DFT results

We ran derived from a search for surface states (r2SCAN) on ZnBeGe2N4 in #31 and found that its share of the crystal's semilocal gap that the face keeps is 95 %.